Calculated properties

Crystal & Space group & Case & Method & Remark & Result \\
\hline
Sb2Te2S & R-3m & electrons & HSE06 with spin–orbit coupling & - & highest power factor over relaxation time (with a coefficient of at least 100 microvolt per K, 300 K) 1.2 ×10¹⁰ W/(m K² s); highest power factor over relaxation time (with a coefficient of at least 100 microvolt per K, 600 K) 7.7 ×10¹⁰ W/(m K² s) \\
orthorhombic BaSn$_2$IF$_5$ & Pmma & holes in the valence band & HSE06 with spin–orbit coupling & - & highest power factor over relaxation time (300 K) 5.5 ×10¹⁰ W/(m K² s); highest power factor over relaxation time (600 K) 9.2 ×10¹⁰ W/(m K² s); highest power factor over relaxation time (900 K) 12 ×10¹⁰ W/(m K² s) \\
triclinic SrCaB$_5$O$_9$Cl·H$_2$O & P1 & electrons in the conduction band & HSE06 with spin–orbit coupling & - & highest power factor over relaxation time (300 K) 3.0 ×10¹⁰ W/(m K² s); highest power factor over relaxation time (600 K) 8.4 ×10¹⁰ W/(m K² s); highest power factor over relaxation time (900 K) 15 ×10¹⁰ W/(m K² s) \\
tetragonal CaCuN & P4$_2$/mmc & holes in the valence band & r2SCAN with spin–orbit coupling & The undoped crystal's own electrons and holes change the coefficient by 10 μV/K or more up to 10¹⁹ per cm³ at 600 K and up to 10²⁰ at 900 K, and the second set's often at heavier doping and lower temperature too. Those values, of which some even have their sign reversed, hang on the gap, and on giving electrons and holes the same relaxation time. r2SCAN usually makes a gap too narrow. HSE06 gives these bands a gap of 1.36 eV & highest power factor over relaxation time (300 K) 54 ×10¹⁰ W/(m K² s); highest power factor over relaxation time (600 K) 95 ×10¹⁰ W/(m K² s); highest power factor over relaxation time (900 K) 120 ×10¹⁰ W/(m K² s) \\
beta-lithium metastannate & - & electrons in the conduction band & r2SCAN with spin–orbit coupling & - & highest power factor over relaxation time (300 K) 2.8 ×10¹⁰ W/(m K² s); highest power factor over relaxation time (600 K) 7.7 ×10¹⁰ W/(m K² s); highest power factor over relaxation time (900 K) 14 ×10¹⁰ W/(m K² s) \\
monoclinic Ca$_3$Al$_2$P$_4$ & C2/c & holes in the valence band & r2SCAN with spin–orbit coupling & - & highest power factor over relaxation time (300 K) 3.4 ×10¹⁰ W/(m K² s); highest power factor over relaxation time (600 K) 8.8 ×10¹⁰ W/(m K² s); highest power factor over relaxation time (900 K) 15 ×10¹⁰ W/(m K² s) \\
La3Ta2N5Se2 & I4/mmm & holes & HSE06 with spin–orbit coupling & - & highest power factor over relaxation time (300 K) 4.9 ×10¹⁰ W/(m K² s); highest power factor over relaxation time (600 K) 13 ×10¹⁰ W/(m K² s); highest power factor over relaxation time (900 K) 28 ×10¹⁰ W/(m K² s) \\
monoclinic CuGaOS & P2$_1$/c & electrons in the conduction band & r2SCAN with spin–orbit coupling & The undoped crystal's own electrons and holes change the coefficient by 10 μV/K or more up to 10¹⁸ per cm³ at 600 K and up to 10¹⁹ at 900 K, and the second set's often at heavier doping and lower temperature too. Those values hang on the gap, and on giving electrons and holes the same relaxation time. r2SCAN usually makes a gap too narrow. HSE06 gives these bands a gap of 1.33 eV & highest power factor over relaxation time (300 K) 1.6 ×10¹⁰ W/(m K² s); highest power factor over relaxation time (600 K) 4.6 ×10¹⁰ W/(m K² s); highest power factor over relaxation time (900 K) 8.4 ×10¹⁰ W/(m K² s) \\
orthorhombic SrO$_2$ (strontium dioxide) & Pnma & holes in the valence band & r2SCAN with spin–orbit coupling & - & highest power factor over relaxation time (300 K) 33 ×10¹⁰ W/(m K² s); highest power factor over relaxation time (600 K) 63 ×10¹⁰ W/(m K² s); highest power factor over relaxation time (900 K) 73 ×10¹⁰ W/(m K² s) \\
CsBa2Nb3O10 & P4/mmm & electrons & HSE06 with spin–orbit coupling & - & highest power factor over relaxation time (300 K) 3.8 ×10¹⁰ W/(m K² s); highest power factor over relaxation time (600 K) 7.3 ×10¹⁰ W/(m K² s); highest power factor over relaxation time (900 K) 11 ×10¹⁰ W/(m K² s) \\
orthorhombic TlF (thallium monofluoride) & Pbcm & holes in the valence band & r2SCAN with spin–orbit coupling & - & highest power factor over relaxation time (300 K) 34 ×10¹⁰ W/(m K² s); highest power factor over relaxation time (600 K) 67 ×10¹⁰ W/(m K² s); highest power factor over relaxation time (900 K) 79 ×10¹⁰ W/(m K² s) \\
RbMo3Se3 & P63/m & holes & r2SCAN with spin–orbit coupling & The undoped crystal's own electrons and holes change the coefficient by 10 μV/K or more up to 10²⁰ per cm³ at 300 K, up to 10²⁰ at 600 K and up to 10²⁰ at 900 K, and the second set's often at heavier doping and lower temperature too. Those values, of which some even have their sign reversed, hang on the gap, and on giving electrons and holes the same relaxation time. r2SCAN can close a real gap. HSE06 gives these bands no gap & highest power factor over relaxation time (600 K) 0.74 ×10¹⁰ W/(m K² s); highest power factor over relaxation time (900 K) 0.038 ×10¹⁰ W/(m K² s) \\
monoclinic Ca$_3$WO$_6$ (tricalcium tungstate) & C2/m & electrons in the conduction band & HSE06 with spin–orbit coupling & - & highest power factor over relaxation time (300 K) 13 ×10¹⁰ W/(m K² s); highest power factor over relaxation time (600 K) 28 ×10¹⁰ W/(m K² s); highest power factor over relaxation time (900 K) 37 ×10¹⁰ W/(m K² s) \\
SrGaAlSe4 & P4/nbm & holes & r2SCAN with spin–orbit coupling & - & highest power factor over relaxation time (300 K) 16 ×10¹⁰ W/(m K² s); highest power factor over relaxation time (600 K) 30 ×10¹⁰ W/(m K² s); highest power factor over relaxation time (900 K) 40 ×10¹⁰ W/(m K² s) \\
monoclinic B$_4$C (tetraboron carbide) & Cm & holes in the valence band & r2SCAN with spin–orbit coupling & - & highest power factor over relaxation time (300 K) 13 ×10¹⁰ W/(m K² s); highest power factor over relaxation time (600 K) 39 ×10¹⁰ W/(m K² s); highest power factor over relaxation time (900 K) 68 ×10¹⁰ W/(m K² s) \\
cubic Tl$_2$SnCl$_6$ (thallium hexachlorostannate) & Fm$\bar{3}$m & electrons in the conduction band & r2SCAN with spin–orbit coupling & - & highest power factor over relaxation time (300 K) 2.7 ×10¹⁰ W/(m K² s); highest power factor over relaxation time (600 K) 7.3 ×10¹⁰ W/(m K² s); highest power factor over relaxation time (900 K) 13 ×10¹⁰ W/(m K² s) \\
triclinic ZnIn$_2$TeS$_3$ & P1 & electrons in the conduction band & HSE06 with spin–orbit coupling & - & highest power factor over relaxation time (with a coefficient of at least 100 microvolt per K, 900 K) 9.0 ×10¹⁰ W/(m K² s) \\
monoclinic Y$_4$Te$_2$SeS$_4$ & C2/m & electrons in the conduction band & HSE06 with spin–orbit coupling & - & highest power factor over relaxation time (300 K) 33 ×10¹⁰ W/(m K² s); highest power factor over relaxation time (600 K) 59 ×10¹⁰ W/(m K² s); highest power factor over relaxation time (900 K) 72 ×10¹⁰ W/(m K² s) \\
Ba3Ga2Ge4O14 & P321 & holes & HSE06 with spin–orbit coupling & The holes are so heavy that they may hop rather than move in bands, which the calculation assumes & highest power factor over relaxation time (300 K) 9.0 ×10¹⁰ W/(m K² s); highest power factor over relaxation time (600 K) 14 ×10¹⁰ W/(m K² s); highest power factor over relaxation time (900 K) 15 ×10¹⁰ W/(m K² s) \\
wurtz-stannite Cu$_2$HgSiSe$_4$ & - & holes in the valence band & HSE06 with spin–orbit coupling & - & highest power factor over relaxation time (300 K) 7.3 ×10¹⁰ W/(m K² s); highest power factor over relaxation time (600 K) 23 ×10¹⁰ W/(m K² s); highest power factor over relaxation time (900 K) 39 ×10¹⁰ W/(m K² s) \\
huntite-type YGa3(BO3)4 & R32 & electrons & r2SCAN with spin–orbit coupling & - & highest power factor over relaxation time (with a coefficient of at least 100 microvolt per K, 300 K) 7.3 ×10¹⁰ W/(m K² s) \\
cubic ZnPo (zinc polonide) & F$\bar{4}$3m & electrons in the conduction band & HSE06 with spin–orbit coupling & - & highest power factor over relaxation time (300 K) 0.55 ×10¹⁰ W/(m K² s); highest power factor over relaxation time (600 K) 1.7 ×10¹⁰ W/(m K² s); highest power factor over relaxation time (900 K) 3.9 ×10¹⁰ W/(m K² s) \\
CaAu2O4 & I41/a & electrons & r2SCAN with spin–orbit coupling & - & highest power factor over relaxation time (300 K) 7.5 ×10¹⁰ W/(m K² s); highest power factor over relaxation time (600 K) 16 ×10¹⁰ W/(m K² s); highest power factor over relaxation time (900 K) 19 ×10¹⁰ W/(m K² s) \\
langasite-type La$_3$Zn$_3$Ge$_2$SbO$_{14}$ & - & holes in the valence band & HSE06 with spin–orbit coupling & The holes are so heavy that they may hop rather than move in bands, which the calculation assumes & highest power factor over relaxation time (300 K) 13 ×10¹⁰ W/(m K² s); highest power factor over relaxation time (600 K) 15 ×10¹⁰ W/(m K² s); highest power factor over relaxation time (900 K) 16 ×10¹⁰ W/(m K² s) \\